r2SCAN+rVV10 with HSE06 band edges predicts that substitutional titanium on the niobium site in lithium hexachloroniobate (LiNbCl6) in R-3 (remark: The perfect crystal gains by a distortion that a defect or a carrier set off in another calculation, so it is probably unstable at 0 K, and these numbers are for the undistorted form) has a zero phonon line (electron capture at charge 0) of 2.19 eV, a relaxation energy (electron capture at charge 0) of 1.46 eV, a mean phonon energy (electron capture at charge 0) of 28 meV, a lower bound on the Huang Rhys factor (electron capture at charge 0) of 52.0, a classical barrier to nonradiative capture (electron capture at charge 0) of 0.09 eV and an emission peak if radiative (electron capture at charge 0) of 0.72 eV.
DFT (r2SCAN) predicts that a dilute Si solute in TaMoN in P4/nmm (remark: it replaces Mo) has a heat of solution at saturation of 2.30 eV and a change of volume of -2.1 Å³ per solute atom.
DFT (r2SCAN) gives NaLi5Ga7AlSb2Te12 in P1 a shear modulus of 17 GPa and a Young's modulus of 43 GPa.
r2SCAN+D3(BJ)+SOC gives Ni3Ti-type ZrPt3(0001) surface (20.8 Å film) a density of states within about 0.2 eV of the Fermi level of 0.305 states/eV per atom.
DFT (r2SCAN) predicts that Sc4In2O9 in P-3c1 has a lattice thermal conductivity along a at 300 K by the Boltzmann equation in r2SCAN of 9.47 W/(m K), a lattice thermal conductivity along b at 300 K by the Boltzmann equation in r2SCAN of 9.47 W/(m K), a lattice thermal conductivity along c at 300 K by the Boltzmann equation in r2SCAN of 10.00 W/(m K), a free path beyond which half of the heat is carried at 300 K by the Boltzmann equation in r2SCAN of 93.7 nm, a mean lattice thermal conductivity with one isotope of each element at 300 K by the Boltzmann equation in r2SCAN of 9.70 W/(m K) and a share of the heat-carrying phonons' scattering that is by four-phonon collisions at 300 K by the Boltzmann equation in r2SCAN of 3.5 %.
r2SCAN+rVV10 predicts that FrIn4Br5 in C2/m has a mean Bader basin volume (Fr) of 44.6 Å³, a mean Bader basin volume (In) of 32.3 Å³ and a mean Bader basin volume (Br) of 40.4 Å³.
DFT (r2SCAN) gives LaMg2Zn4 in I4/mmm a permittivity at 633 nm (ε1) of -19 and a permittivity at 633 nm (ε2) of 34.
DFT (r2SCAN) gives Y2SnS in R-3m a states at Fermi level with spin-orbit coupling of 0.38 per eV per atom.
hybrid DFT (HSE06) predicts that Ni2In-type calcium difluoride has a calculated band gap of 8.32 eV. In the lab, CaF2 (Fm-3m) shows a band gap of 12.1 eV (bulk).
r2SCAN+U+rVV10 gives Ca2TaMoO6 in P21/m an energy of formation of -3.08 eV/atom.
r2SCAN + spin-orbit coupling predicts that electrons in K4CdBr6 in R-3c has a Seebeck coefficient at 300 K (doping 1e+18 per cm³) of -394 μV/K, a Seebeck coefficient at 300 K (doping 1e+19 per cm³) of -205 μV/K and a Seebeck coefficient at 300 K (doping 1e+20 per cm³) of -65 μV/K.
PBE0 gives K2CdCl2Br2 in I4/mmm (on the lattice of Rb2CdCl2Br2) a lowest optical phonon at the zone centre (negative if imaginary) of 24.94 cm⁻¹.
DFT (r2SCAN) predicts that La2InSbO7 in Imma has a rms displacement along one axis at 298 K (La) of 0.073 Å, a rms displacement along one axis at 298 K (In) of 0.062 Å, a rms displacement along one axis at 298 K (Sb) of 0.053 Å and a rms displacement along one axis at 298 K (O) of 0.079 Å.
r2SCAN + spin-orbit coupling predicts that holes in spinel trigermanium tetranitride has a highest power factor over relaxation time (300 K) of 77 ×10¹⁰ W/(m K² s), a highest power factor over relaxation time (600 K) of 100 ×10¹⁰ W/(m K² s) and a highest power factor over relaxation time (900 K) of 110 ×10¹⁰ W/(m K² s).
r2SCAN+rVV10 predicts that C2/m NbAs2(001) on Fm-3m Li2Se(110) (remark: this method failed a lab check: work of separation) has a work of separation of 0.886 J/m².
PET-MAD-S 1.6 (machine-learned potential) predicts that Mg2Zn3S4Se in Imm2 has a shear modulus (Hill average) of 26.98 GPa, a Young's modulus (Hill average) of 71.19 GPa, a Poisson's ratio (Hill average) of 0.319, a longitudinal speed of sound in a polycrystal of 5.381 km/s, a transverse speed of sound in a polycrystal of 2.774 km/s and an elastic Debye temperature of 333.1 K.